DFT results

formula	space group	functional	remark	result
Sc4RhIr2Ga	R-3m, #166	r2SCAN	-	Sc–Rh nearest-neighbor distance 2.76 Å; Sc–Ir nearest-neighbor distance 2.78 Å; Sc–Ga nearest-neighbor distance 2.83 Å
TiPdSb	Pnma, #62	r2SCAN	-	abs(m_spin) on Ti (SOC) 0.88 Bohr magnetons; total spin magnetization with SOC 0.99 μB per formula unit
La2Co2Ag	P4/mbm, #127	r2SCAN	-	enthalpy of formation 0.03 eV atom⁻¹
body-centered tetragonal In(001) with a cubic Ir(111) overlayer	-	r2SCAN+rVV10	-	work of separation (WoS) 3.16 J m⁻²; shortest interatomic distance across the interface 2.67 Å; work function difference (film minus the substrate) 1.50 eV
MnSc2Se2S2	Cm, #8	r2SCAN and PBEsol+U	signs depend on the cell's orientation	piezoelectric strain constant d11 1.8 pC/N; piezoelectric strain constant d12 0.6 pC/N; piezoelectric strain constant d13 -2.3 pC/N; piezoelectric strain constant d15 -1.3 pC/N; piezoelectric strain constant d24 2.3 pC/N; piezoelectric strain constant d26 -2.4 pC/N
interface of GaAs0.5625P0.3125Sb0.125 with AlP0.75As0.25 on GaAs(001)	-	HSE06 with spin–orbit coupling	-	conduction band offset ΔEc (positive if lower in the first layer) -0.385 eV; valence band offset ΔEv (positive if lower in the second layer) 0.901 eV; calculated energy gap of the first layer 1.354 eV; calculated energy gap of the second layer 1.870 eV
Sc4C2Bi	R-3m, #166	r2SCAN	metallic, and in good metals electrons carry most of the heat	bulk-to-shear modulus ratio 1.96; longitudinal wave speed cL 5.34 km s⁻¹; speed of sound (transverse waves) 2.95 km s⁻¹; average elastic wave velocity vm 3.28 km s⁻¹; ΘD 369 K; lower limit of lattice thermal conductivity 0.89 W/mK
SrPd3P	P4mm, #99	r2SCAN	-	enthalpy of formation -0.84 eV atom⁻¹
Ca3Ni4Al7	C2/m, #12	r2SCAN	-	stiffness coefficient c11 140 GPa; stiffness coefficient c12 56.5 GPa; stiffness coefficient c13 45.3 GPa; stiffness coefficient c22 158 GPa; stiffness coefficient c23 61.0 GPa; stiffness coefficient c33 140 GPa
CaSnTe2	P4/mmm, #123	SOGGA11	-	volume per atom 31.6 Å³ per atom
Fe2NbSn	Fm-3m, #225	r2SCAN	-	stiffness coefficient c11 235 GPa; stiffness coefficient c12 110 GPa; stiffness coefficient c44 103 GPa
BaCaHgSb2	Cmc21, #36	r2SCAN+rVV10	-	volume per atom 32.6 Å³ per atom